First-principles data

[r²SCAN] calcium copper silicide CaCu2Si (space group P63/mmc): volume of the unit cell = 141.9 Å³, number of atoms in the cell = 8, volume per atom = 17.74 Å³
[GGA-PBEsol] Ga5PAs2Sb2 (space group I-4m2): unit cell volume = 487.8 Å³, number of atoms in the cell = 20
[r2SCAN+U] barium copper rhenium oxide Ba4CuRe2O12 (space group C2/m): volume of the unit cell = 525.9 Å³, number of atoms in the cell = 38
[GGA-PBE] SiGe5N8 (space group R-3m): cell volume V (hexagonal axes) = 417.3 Å³, number of formula units Z = 3
[Stillinger-Weber (force field)] Zn5SeTe4 (space group I-4m2): conventional cell volume (20 atoms) = 544.4 Å³
[r²SCAN] TiNb2 intermetallic (space group I4/mmm): cell volume = 106.1 Å³, number of formula units Z = 2, volume per atom = 17.69 Å³
[rev-vdW-DF2] In2AlSbAs2 (space group Cm): conventional cell volume = 347.9 Å³, number of formula units Z = 2
[r²SCAN] lanthanum indium oxide La2InO (space group P4/nmm): conventional cell volume (8 atoms) = 216.7 Å³
[GGA-PBEsol] BaCaF4 (space group R-3m): cell volume V (hexagonal axes) = 296.3 Å³, number of formula units Z = 3, volume per atom = 16.46 Å³
[LDA] α-cristobalite germanium(IV) oxide: unit-cell volume = 164.5 Å³, number of atoms in the cell = 12, volume per atom = 13.71 Å³
[GGA-PBEsol] AuCu7 intermetallic (space group Fm-3m): unit cell volume = 388.7 Å³, number of formula units Z = 4
[PET-MAD-S 1.6 (machine-learned potential)] gold zinc tin sulfide Au2ZnSnS4 (space group I-42m): unit cell volume = 359.0 Å³, number of formula units Z = 2, volume per atom = 22.44 Å³